MnPt4Cd3 (No. 47), on the lattice of MnPt4Zn3; BEEF-vdW; magnetic moment per atom: 0.6 μB/atom
HfTa3C3 (No. 160), Nb-for-Ta substitution (site 3 of 3), 1 in 12; r2SCAN; average DOS within approximately ±0.4 eV of the Fermi level: 0.381 states/eV per atom